DFT results

## NaCoTaO$_{4}$ (P2$_{1}$/c, No. 14)
r²SCAN+U results
ΔE$_{f}$: -2.43 eV/atom

## Ra$_{2}$AsI (R$\bar{3}$m, No. 166)
rev-vdW-DF2 results
ΔE$_{f}$: -1.50 eV/atom